Simulation summary

Within PET-OMat-S (machine-learned potential), La₂AsN (P4/mmm) is found to have a lowest Γ-point phonon frequency excluding acoustic modes (imaginary reported as negative) of -213.2 cm^-1. Zn₆SeTe₅ (Pmm2) was studied in r²SCAN, where its lowest Γ-point phonon frequency excluding acoustic modes (imaginary reported as negative) equals 39.24 cm^-1, its average lattice thermal conductivity at 300 K equals 11.09 W/mK and its isotopically pure lattice thermal conductivity κ_pure at 300 K, averaged over x, y and z equals 11.45 W/mK. AgCu (Cmmm) was studied in EAM (force field), where its lowest Γ-point phonon frequency excluding acoustic modes (imaginary reported as negative) equals 78.17 cm^-1. Within PET-OMAD-S (machine-learned potential), SrPdCuGe₂ (I-4m2) (at 8 GPa) is found to have a lowest Γ-point phonon frequency excluding acoustic modes (imaginary reported as negative) of 70.52 cm^-1. Zr₅Zn (P-62m) (+1.5% shear strain between [1-100] and [11-20]) was studied in r²SCAN, where its lowest Γ-point phonon frequency excluding acoustic modes (imaginary reported as negative) equals 70.28 cm^-1. Within GFN1-xTB (tight binding), B₄NAs₃ (Pmm2) is found to have a lowest Γ-point phonon frequency excluding acoustic modes (imaginary reported as negative) of -195.4 cm^-1. Within LDA, TlSe-type InGaTe2 (I4/mcm) (remark: doubtful) is found to have a lowest Γ-point phonon frequency excluding acoustic modes (imaginary reported as negative) of -47.93 cm^-1. CdGeAs₂ (cadmium germanium diarsenide) (Ama2) was studied in MACE-MPA-0 (machine-learned potential), where its lowest Γ-point phonon frequency excluding acoustic modes (imaginary reported as negative) equals 19.22 cm^-1. LaScO₂ (R-3m) (at 12 GPa) was studied in HISS, where its lowest Γ-point phonon frequency excluding acoustic modes (imaginary reported as negative) equals 146.0 cm^-1. Within r2SCAN+rVV10, SnI2 (P3m1) is found to have a lowest Γ-point phonon frequency excluding acoustic modes (imaginary reported as negative) of 14.55 cm^-1. InGaAl₃Sb₅ (Imm2) was studied in GGA-PBEsol, where its lowest Γ-point phonon frequency excluding acoustic modes (imaginary reported as negative) equals 37.81 cm^-1. TiCu₂Al (P4/mmm) was studied in GGA-PBEsol, where its lowest Γ-point phonon frequency excluding acoustic modes (imaginary reported as negative) equals 117.1 cm^-1. Within GGA-PBEsol, AlTaO₄ (aluminium tantalate) (F-43m) is found to have a lowest Γ-point phonon frequency excluding acoustic modes (imaginary reported as negative) of 54.40 cm^-1, a mean electronic dielectric constant ε_∞ of 2.229, a long-wavelength index of refraction (isotropic average) of 1.493 and a Δn (n_e − n_o) of 0.000. Within HSE03, Sr₂Pd₂Ag (Immm) is found to have a lowest Γ-point phonon frequency excluding acoustic modes (imaginary reported as negative) of 69.32 cm^-1. Within r²SCAN, Ga₇P₄As₂Sb (R3m) is found to have a lowest Γ-point phonon frequency excluding acoustic modes (imaginary reported as negative) of 37.09 cm^-1, an average lattice thermal conductivity at 300 K of 22.96 W/mK, a lattice contribution to the thermal conductivity normal to the c axis at 300 K of 27.40 W/mK, a c-axis phonon thermal conductivity κ_ph at T = 300 K of 14.09 W/mK and an isotopically pure lattice thermal conductivity κ_pure at 300 K, averaged over x, y and z of 23.66 W/mK. Y2In2Se5S (Cm) was studied in rVV10, where its lowest Γ-point phonon frequency excluding acoustic modes (imaginary reported as negative) equals 29.64 cm^-1. Within PET-MAD-S 1.6 (machine-learned potential), LaAgTe (P4/nmm) (-0.75% uniaxial strain along [100]) is found to have a lowest Γ-point phonon frequency excluding acoustic modes (imaginary reported as negative) of 36.34 cm^-1. InAl₅AsSb₅ (P3m1) (+1.5% biaxial strain in the (11-20) plane) was studied in PET-MAD-S 1.6 (machine-learned potential), where its lowest Γ-point phonon frequency excluding acoustic modes (imaginary reported as negative) equals 30.36 cm^-1. YLuNb₂O₈ (Cm) was studied in GGA-PBEsol, where its lowest Γ-point phonon frequency excluding acoustic modes (imaginary reported as negative) equals 25.13 cm^-1, its mean electronic dielectric constant ε_∞ equals 4.352 and its long-wavelength index of refraction (isotropic average) equals 2.086. Within HSE, La₃YO₈ (Cm) is found to have a lowest Γ-point phonon frequency excluding acoustic modes (imaginary reported as negative) of 106.0 cm^-1. Within PET-OMat-S (machine-learned potential), W₂RuNi (P4/mmm) is found to have a lowest Γ-point phonon frequency excluding acoustic modes (imaginary reported as negative) of 101.7 cm^-1. Within GGA-PBEsol, SrZrP₂O₈ (P-3) is found to have a lowest Γ-point phonon frequency excluding acoustic modes (imaginary reported as negative) of -57.20 cm^-1, a mean electronic dielectric constant ε_∞ of 3.208, a long-wavelength index of refraction (isotropic average) of 1.791 and a Δn (n_e − n_o) of -0.006. Within GGA-PBEsol, SrGa2B2N (I4/mmm) is found to have a lowest Γ-point phonon frequency excluding acoustic modes (imaginary reported as negative) of 105.5 cm^-1. RuAl2 (Fddd) (-3% biaxial strain in the (001) plane, other dimensions held) was studied in PET-MAD-S 1.6 (machine-learned potential), where its lowest Γ-point phonon frequency excluding acoustic modes (imaginary reported as negative) equals 140.2 cm^-1. Within r²SCAN, Rb2CdF2I2 (I4/mmm) (-1% biaxial strain in the (001) plane) is found to have a lowest Γ-point phonon frequency excluding acoustic modes (imaginary reported as negative) of 40.20 cm^-1, a mean electronic dielectric constant ε_∞ of 3.131, a long-wavelength index of refraction (isotropic average) of 1.769 and a Δn (n_e − n_o) of 0.139. Within r²SCAN, Li₂TlPO₄ (I-42m) is found to have a lowest Γ-point phonon frequency excluding acoustic modes (imaginary reported as negative) of 52.99 cm^-1. Within PET-OMat-S (machine-learned potential), Cu2NiSiSe2Te2 (C2) is found to have a lowest Γ-point phonon frequency excluding acoustic modes (imaginary reported as negative) of 62.43 cm^-1. W₂GaC (R3m) (+2.4% biaxial strain in the (0001) plane) was studied in HSE, where its lowest Γ-point phonon frequency excluding acoustic modes (imaginary reported as negative) equals 114.3 cm^-1. Within MACE-MPA-0 (machine-learned potential), Zr₄CuAg (P4/mmm) is found to have a lowest Γ-point phonon frequency excluding acoustic modes (imaginary reported as negative) of 73.05 cm^-1. VMo3Ga2C2 (P3m1) was studied in SevenNet-l3i5 (machine-learned potential), where its lowest Γ-point phonon frequency excluding acoustic modes (imaginary reported as negative) equals 59.64 cm^-1. Fe₂Pd₃Au (P4/mmm) was studied in HSE (remark: doubtful: the run may have ended in a false, metastable or unconverged electronic or spin state), where its lowest Γ-point phonon frequency excluding acoustic modes (imaginary reported as negative) equals -188.4 cm^-1. NaGaGeO₄ (I-4) was studied in GGA-PBEsol, where its lowest Γ-point phonon frequency excluding acoustic modes (imaginary reported as negative) equals 126.5 cm^-1, its mean electronic dielectric constant ε_∞ equals 2.955, its long-wavelength index of refraction (isotropic average) equals 1.719 and its Δn (n_e − n_o) equals 0.019.